Computed values

1. orthorhombic TaSn<sub>2</sub> (010) surface [Fddd, #70], d<sub>slab</sub> = 4.9 Å: GGA-PBEsol computed bandgap 0.0 eV
2. monoclinic InSiTe<sub>3</sub> [C2/m, #12], p-type carriers: HSE06+SOC Seebeck coefficient S at T = 900 K and doping concentration 1e+18 cm⁻³ 415 μV K⁻¹, Seebeck coefficient S at T = 900 K and doping concentration 1e+19 cm⁻³ 457 μV K⁻¹, Seebeck coefficient S at T = 900 K and doping concentration 1e+20 cm⁻³ 273 μV K⁻¹, Seebeck coefficient S at T = 900 K and doping concentration 1e+21 cm⁻³ 114 μV K⁻¹
3. monoclinic YNb<sub>3</sub>O<sub>6</sub> [C2/m, #12]: r²SCAN mass density 5.97 g/cm³, atomization energy per atom 6.86 eV atom⁻¹, DOS at E<sub>F</sub> 0.177 per eV per atom
4. monoclinic Zn<sub>3</sub>SSe<sub>2</sub> (010) surface [Cc, #9], d<sub>slab</sub> = 5.9 Å: r²SCAN surface energy σ 0.5 J/m^2